Task: estimate the PBEsol+DMFT result for trigonal Nb3ZrS5Te3 (space group P3m1).
Answer: electronic specific heat coefficient Cel/T 28.27 mJ/(mol K²)

Q: What does DFT (r2SCAN) give for NaPb2IO6 (space group P21/c)?
A: The phonon entropy at 50 K is 42 J/(mol K), the phonon entropy at 100 K is 100 J/(mol K), the phonon entropy at 200 K is 195 J/(mol K), the phonon entropy at 298 K is 269 J/(mol K), the phonon entropy at 600 K is 423 J/(mol K) and the phonon entropy at 1000 K is 546 J/(mol K).

Q: What does DFT (r2SCAN) give for CuBeCr4S8 (space group F-43m)?
A: The E_above_hull is 13 meV per atom, the E_coh is 4.22 eV per atom, the electronic density of states at the Fermi level N(EF) is 0.45 per eV per atom, the bare Sommerfeld coefficient is 14.8 mJ/(mol K²) and the volumetric mass density is 3.82 g cm⁻³.

Task: estimate the DFT (r2SCAN) result for orthorhombic PrNi12B6 (space group Cmc2_1).
Answer: E_above_hull 0.0 meV per atom, electronic density of states at the Fermi level N(EF) 0.45 per eV per atom, bare Sommerfeld coefficient 19.9 mJ/(mol K²) and volumetric mass density 7.88 g cm⁻³

Q: What does a learned potential, harmonic, at constant volume, without any electrons' part, on a structure that the potential relaxed and DFT didn't give for orthorhombic Ca2CdAs2 (space group Cmc2_1) (element: Cd)?
A: The MLIP harmonic CV(298 K) is 119.0 J/(mol K).

Q: What does DFT (r2SCAN) give for orthorhombic TbCu(SO4)(OH)3 (space group Pnma)?
A: The phonon entropy at 50 K is 18 J/(mol K), the phonon entropy at 100 K is 61 J/(mol K), the phonon entropy at 200 K is 142 J/(mol K), the phonon entropy at 298 K is 211 J/(mol K), the phonon entropy at 600 K is 373 J/(mol K) and the phonon entropy at 1000 K is 512 J/(mol K).

Task: estimate the DFT (r2SCAN) result for orthorhombic ZrRuB4 (space group Pbam).
Answer: E_above_hull 33 meV per atom, E_coh 6.78 eV per atom, electronic density of states at the Fermi level N(EF) 0.24 per eV per atom, bare Sommerfeld coefficient 3.42 mJ/(mol K²) and volumetric mass density 6.86 g cm⁻³

Q: What does DFT (r2SCAN) give for cubic NaPd3O4 (space group Pm-3n)?
A: The E_above_hull is 0.0 meV per atom, the E_coh is 3.98 eV per atom, the electronic density of states at the Fermi level N(EF) is 0.31 per eV per atom, the bare Sommerfeld coefficient is 5.84 mJ/(mol K²) and the volumetric mass density is 7.42 g cm⁻³.